Simulation summary

According to MACE-MPA-0 (machine-learned potential), Co4Rh5Zn in No. 123 has a Hill-averaged shear modulus GH of 97.10 GPa, a VRH Young's modulus of 251.6 GPa, a stiffness matrix element C11 of 363.2 GPa, a stiffness matrix element C12 of 83.61 GPa, a stiffness matrix element C13 of 170.2 GPa and a stiffness matrix element C33 of 269.5 GPa.

According to SevenNet-l3i5 (machine-learned potential), IrPdGe in No. 189 has a Hill-averaged shear modulus GH of 32.72 GPa, a VRH Young's modulus of 92.52 GPa, a stiffness matrix element C11 of 233.6 GPa, a stiffness matrix element C12 of 172.5 GPa, a stiffness matrix element C13 of 154.4 GPa and a stiffness matrix element C33 of 197.4 GPa.

At the MACE-MPA-0 (machine-learned potential) level, ZnCuSn2O6 in No. 146 shows a Hill-averaged shear modulus GH of 48.15 GPa, a VRH Young's modulus of 132.0 GPa, a stiffness matrix element C11 of 259.3 GPa, a stiffness matrix element C12 of 153.3 GPa, a stiffness matrix element C13 of 120.5 GPa and a stiffness matrix element C33 of 232.7 GPa.

According to MACE-MPA-0 (machine-learned potential), Ta2GaC in No. 160 has a Hill-averaged shear modulus GH of 105.7 GPa, a VRH Young's modulus of 268.5 GPa, a stiffness matrix element C11 of 336.2 GPa, a stiffness matrix element C12 of 129.3 GPa, a stiffness matrix element C13 of 130.3 GPa and a stiffness matrix element C33 of 306.0 GPa.

At the PET-OMAD-S (machine-learned potential) level, Ag2HgZrSTe3 in No. 8 shows a Hill-averaged shear modulus GH of 6.88 GPa, a VRH Young's modulus of 19.48 GPa, a ν (Hill average) of 0.417, a longitudinal acoustic velocity (polycrystalline average) of 2.754 km s⁻¹, a S-wave velocity of the polycrystalline material of 1.040 km s⁻¹ and an elastic-constant Debye temperature TD of 112.9 K.

According to MACE-MPA-0 (machine-learned potential), Ni4InSb in No. 216 has a Hill-averaged shear modulus GH of 17.08 GPa, a VRH Young's modulus of 49.05 GPa, a stiffness matrix element C11 of 141.8 GPa, a stiffness matrix element C12 of 119.7 GPa, a stiffness matrix element C44 of 22.92 GPa and a highest Gamma-point phonon wavenumber of the calculated cell of 276.0 cm-1.

At the MACE-MPA-0 (machine-learned potential) level, Sr3PtO4 in No. 139 shows a Hill-averaged shear modulus GH of 26.84 GPa, a VRH Young's modulus of 73.32 GPa, a stiffness matrix element C11 of 214.1 GPa, a stiffness matrix element C12 of 106.8 GPa, a stiffness matrix element C13 of 22.07 GPa and a stiffness matrix element C33 of 140.0 GPa.

At the PET-OMAD-S (machine-learned potential) level, ZrPdAg in No. 107 shows a Hill-averaged shear modulus GH of 45.52 GPa, a VRH Young's modulus of 123.0 GPa, a stiffness matrix element C11 of 165.6 GPa, a stiffness matrix element C12 of 143.6 GPa, a stiffness matrix element C13 of 96.04 GPa and a stiffness matrix element C33 of 232.8 GPa.

At the rigid-ion Morse (force field) level, BaLiCuO2 in Imma (1 + 1 superlattice) (remark: doubtful: it relaxed to a cell whose proportions differ from the given one's by over 8%) shows a Hill-averaged shear modulus GH of 19.86 GPa, a VRH Young's modulus of 52.72 GPa, a highest Gamma-point phonon wavenumber of the calculated cell of 977.2 cm-1, a ν (Hill average) of 0.327, a longitudinal acoustic velocity (polycrystalline average) of 3.958 km s⁻¹ and a S-wave velocity of the polycrystalline material of 2.007 km s⁻¹.

At the PBEsol level, BeAg2SnS4 in No. 121 shows a Hill-averaged shear modulus GH of 22.31 GPa, a VRH Young's modulus of 60.52 GPa, a stiffness matrix element C11 of 82.66 GPa, a stiffness matrix element C12 of 60.68 GPa and a stiffness matrix element C13 of 61.19 GPa.

According to PET-OMat-S (machine-learned potential), Sc3Au2In in No. 123 has a Hill-averaged shear modulus GH of 33.43 GPa, a VRH Young's modulus of 88.67 GPa, a stiffness matrix element C11 of 114.0 GPa, a stiffness matrix element C12 of 69.24 GPa, a stiffness matrix element C13 of 73.39 GPa and a stiffness matrix element C33 of 106.1 GPa.

According to MACE-MPA-0 (machine-learned potential), LaGaTeSe in Pm (2 + 2 superlattice) has a Hill-averaged shear modulus GH of 23.90 GPa, a VRH Young's modulus of 61.12 GPa, a highest Gamma-point phonon wavenumber of the calculated cell of 176.3 cm-1, a ν (Hill average) of 0.279, a longitudinal acoustic velocity (polycrystalline average) of 3.538 km s⁻¹ and a S-wave velocity of the polycrystalline material of 1.960 km s⁻¹.

At the MACE-MPA-0 (machine-learned potential) level, Ba2CdSeO6 in No. 225 shows a Hill-averaged shear modulus GH of 49.62 GPa, a VRH Young's modulus of 126.4 GPa, a stiffness matrix element C11 of 152.7 GPa, a stiffness matrix element C12 of 63.37 GPa, a stiffness matrix element C44 of 53.21 GPa and a ν (Hill average) of 0.274.

According to PET-OMAD-S (machine-learned potential), BaPtInSn2 in No. 44 has a Hill-averaged shear modulus GH of 23.08 GPa, a VRH Young's modulus of 61.77 GPa, a ν (Hill average) of 0.338, a longitudinal acoustic velocity (polycrystalline average) of 3.310 km s⁻¹, a S-wave velocity of the polycrystalline material of 1.636 km s⁻¹ and an elastic-constant Debye temperature TD of 183.7 K.

At the EAM (force field) level, Co4NiPt in No. 11 (superlattice period 4 + 4) shows a Hill-averaged shear modulus GH of 58.56 GPa, a VRH Young's modulus of 158.9 GPa, a ν (Hill average) of 0.357, a longitudinal acoustic velocity (polycrystalline average) of 4.747 km s⁻¹, a S-wave velocity of the polycrystalline material of 2.238 km s⁻¹ and an elastic-constant Debye temperature TD of 331.4 K.

According to MACE-MPA-0 (machine-learned potential), SnGe9 in I-4m2 has a Hill-averaged shear modulus GH of 34.11 GPa, a VRH Young's modulus of 87.49 GPa, a stiffness matrix element C11 of 119.6 GPa, a stiffness matrix element C12 of 31.53 GPa, a stiffness matrix element C13 of 50.99 GPa and a stiffness matrix element C33 of 96.88 GPa.